Calculated properties

Pb0.257Ba0.743Te (space group Fm-3m), random alloy; HSE06; calculated VBM–CBM gap 2.57 eV
NbLuBa2O6 (space group Fm-3m, cubic); LDA; calculated VBM–CBM gap 2.91 eV